Simulation summary

When Cu3Se2 (space group P4mm) is calculated with PBEsol, the volume of the unit cell (Z = 1) is 81.04 Å³ and the volume per atom is 16.21 Å³.

When MgCdAs4 (space group Pc) is calculated with r2SCAN, the conventional cell volume is 326.2 Å³ and the number of formula units Z is 2.

When Li2PdPt (space group Pnma) is calculated with r2SCAN+rVV10, the unit cell volume is 215.5 Å³ and the number of atoms in the cell is 16.

We ran PBE on Cd2HgS2Se (space group P3m1) and found that its unit cell volume (6 atoms) is 164.8 Å³ and its volume per atom is 27.47 Å³.